Simulation summary

Sc2Zr3Sn4 (P21/c) by r2SCAN meta-GGA -> ωp 1.93 eV, rms electron group velocity at EF 2.33 ×10⁵ m/s, ρ0λ product 32.9 ×10⁻¹⁶ Ω m², minimum plasma energy ħω_p 1.69 eV, max. plasma freq. 2.17 eV, resistivity scaling figure of merit ρλ for the best axis 27.1 ×10⁻¹⁶ Ω m²